DFT results

1. BaLa4Cr4TiO15 in Cmmm: r2SCAN+U E above hull 29 meV/atom, mass per unit volume 6.65 g/cm3
2. tetragonal In₂Te₅ in I4/m, no. 87: r2SCAN+rVV10 E above hull 0.0 meV/atom, E_coh per atom 2.85 eV/atom, mass per unit volume 5.97 g/cm3, ΔE_f with SOC -0.305 eV/atom [experimental value: In2Te5 (phase not stated): formation enthalpy -175.3 kJ/mol, or -0.2596 eV/atom (298.15 K)]
3. orthorhombic BaSrCu₃AmO₇ in Pmm2, no. 25: r2SCAN (remark: One compound that might be among its lowest competing phases, Ba8Sr2Cu15Am5O35 (structure by analogy, space group Pmm2, with 65 atoms in its primitive cell), went uncalculated, so the energy above the hull may be too low) E above hull 45 meV/atom
4. monoclinic K₃Y₂ScS₆ in C2/m, no. 12: r2SCAN+rVV10 E above hull 8 meV/atom, E_coh per atom 4.99 eV/atom, mass per unit volume 3.00 g/cm3
5. monoclinic HgSn₂Br₄ in Cc, no. 9: r2SCAN+rVV10 E above hull 81 meV/atom, E_coh per atom 2.58 eV/atom, mass per unit volume 5.25 g/cm3, ΔE_f with SOC -0.614 eV/atom
6. orthorhombic Sr₂H₃F in Pmc2₁, no. 26: r2SCAN E above hull 22 meV/atom, E_coh per atom 3.45 eV/atom, mass per unit volume 3.77 g/cm3
7. Li3MnRuO6 in C2: r2SCAN+U E above hull 35 meV/atom, mass per unit volume 4.33 g/cm3
8. orthorhombic CuCrHfS₄ in Imma, no. 74: r2SCAN E above hull 0.0 meV/atom, E_coh per atom 4.91 eV/atom, mass per unit volume 5.37 g/cm3, ΔE_f with SOC -1.252 eV/atom
9. BaMgCdAs2 in P3m1: r2SCAN+rVV10 E above hull 0.0 meV/atom, E_coh per atom 3.28 eV/atom, mass per unit volume 5.23 g/cm3
10. orthorhombic RbVO(PO₄) in P2₁2₁2₁, no. 19: r2SCAN+U E above hull 22 meV/atom, mass per unit volume 3.26 g/cm3
11. tetragonal Sr₂CuGaO₃S in P4/nmm, no. 129: r2SCAN E above hull 15 meV/atom, E_coh per atom 4.94 eV/atom, mass per unit volume 5.50 g/cm3
12. monoclinic Am₃TaO₆ in P2₁/c, no. 14: r2SCAN E above hull 0.0 meV/atom, E_coh per atom 6.33 eV/atom, mass per unit volume 11.46 g/cm3, ΔE_f with SOC -3.143 eV/atom
13. monoclinic Na₃LiNiSeO₆ in C2, no. 5: r2SCAN+U E above hull 19 meV/atom, mass per unit volume 4.26 g/cm3
14. half-Heusler YPdBi: r2SCAN E above hull 0.0 meV/atom, E_coh per atom 4.55 eV/atom, mass per unit volume 8.98 g/cm3, ΔE_f with SOC -1.012 eV/atom
15. Cu2Al2Te3S in C2: r2SCAN+rVV10 E above hull 33 meV/atom, E_coh per atom 3.80 eV/atom, mass per unit volume 5.04 g/cm3, ΔE_f with SOC -0.500 eV/atom
16. cubic MnV₄Se₈ in F-43m, no. 216: r2SCAN E above hull 0.0 meV/atom, E_coh per atom 4.18 eV/atom, mass per unit volume 5.36 g/cm3
17. CoC2O4·4H2O in P-1: r2SCAN+U+rVV10 E above hull 29 meV/atom, mass per unit volume 2.17 g/cm3
18. orthorhombic AgPdSbO₄ in Imma, no. 74: r2SCAN E above hull 100 meV/atom, E_coh per atom 3.87 eV/atom, mass per unit volume 7.00 g/cm3, ΔE_f with SOC -0.883 eV/atom
19. Na3NiSc2O6 in C2/m: r2SCAN+U E above hull 45 meV/atom, mass per unit volume 3.93 g/cm3
20. monoclinic KPuGeS₃ in P2₁/m, no. 11: r2SCAN+rVV10 E above hull 85 meV/atom, E_coh per atom 4.36 eV/atom, mass per unit volume 4.59 g/cm3, ΔE_f with SOC -1.350 eV/atom
21. Tl2PbCuF6 in P-1: r2SCAN+U E above hull 45 meV/atom, mass per unit volume 7.68 g/cm3, ΔE_f with SOC -2.005 eV/atom
22. trigonal Nb₃SeIBr₃Cl₃ in P3m1, no. 156: r2SCAN+rVV10 E above hull 0.0 meV/atom, E_coh per atom 4.29 eV/atom, mass per unit volume 4.90 g/cm3, ΔE_f with SOC -1.299 eV/atom
23. tetragonal Ba₂AlMoO₆ in I4/mmm, no. 139: r2SCAN+U E above hull 59 meV/atom, mass per unit volume 6.54 g/cm3
24. orthorhombic LiBa₂PaS₅ in Cmc2₁, no. 36: r2SCAN+rVV10 E above hull 18 meV/atom, E_coh per atom 5.23 eV/atom, mass per unit volume 4.74 g/cm3, ΔE_f with SOC -2.089 eV/atom